Simulation summary

## Y2Al2Si2As (01-15) surface (R-3m, No. 166)
r²SCAN results
non-dissociative NH3 adsorption energy with the r2SCAN functional: -1.02 eV

## calcium silver silicide Ca3AgSi3 (C2/m, No. 12), (20-1) facet
r²SCAN results
non-dissociative NH3 adsorption energy with the r2SCAN functional: -0.84 eV

## zinc nickel oxide ZnNi2O4 (I41/a, No. 88), (110) facet
r²SCAN results
non-dissociative NH3 adsorption energy with the r2SCAN functional: -1.47 eV